Simulation summary

At the r2SCAN+rVV10 level, C7H9Cl2GaN (space group C2/m, no. 12) shows an electron mass (along b) of 4.7 m_e, an electron mass (at 18° from the normal to the bc plane) of 22 m_e and an electron mass (at 18° from c) of 45 m_e.
According to r2SCAN, Ag4Zn5Al (space group P4/mmm) has a formation energy of 0.00 eV per atom.
According to r2SCAN+U+rVV10, copper(II) tetrachlorogallate (space group P2_1/c, no. 14) has a mean Bader basin volume (Cu) of 10.9 Å³, a mean Bader basin volume (Ga) of 11.1 Å³ and a mean Bader basin volume (Cl) of 30.7 Å³.
At the r2SCAN level, Ti4MnRh5 (space group P4/mmm, no. 123) shows an absorption of a small sphere in water (400 to 700 nm) of 9.8 μm²/μm³ and an absorption of a small sphere in water (700 to 1350 nm) of 6.2 μm²/μm³.
At the HSE06 level, the (101) surface of Cs4TlSbCl12 (space group I4_1/amd, no. 141) (terminated by half a layer of Cs2Cl2, with TlCl4 beneath, from the bulk band edges) shows a surface ionization energy of 7.19 eV.
According to r2SCAN, Nb2CoGa3 (space group P6_3/mmc, no. 194) has a plasma frequency of 2.06 eV, a rms Fermi velocity of 2.29 ×10⁵ m/s, a resistivity times mean free path of 28.4 ×10⁻¹⁶ Ω m², a lowest plasma frequency of 1.45 eV, a highest plasma frequency of 2.31 eV and a resistivity times mean free path along best axis of 22.7 ×10⁻¹⁶ Ω m².
At the PBEsol level, TiTa2W (space group P4/mmm) shows a bulk modulus of 194 GPa.
At the r2SCAN+rVV10 level, NiMnSnSe3 (space group P2_1/m, no. 11) shows a states at Fermi level with spin-orbit coupling of 0.36 per eV per atom.
According to r2SCAN+rVV10 with HSE06 band edges, the ZnSe(100)/FeP2(101) heterointerface has a valence offset (film less substrate) of -0.473 eV and a conduction offset (film less substrate) of 0.254 eV.
At the r2SCAN level, Os on top of Ge(111) shows an interface energy of 1.58 J/m².
At the r2SCAN level, La2ScAl (space group P21/m) shows a reflectance (450 nm) of 59 %, a reflectance (550 nm) of 59 %, a reflectance (633 nm) of 59 % and a reflectance (650 nm) of 60 %.
At the HSE06 level, Ba2Sr3CaMg2Si4O16 (space group Pm) shows a calculated band gap of 6.66 eV.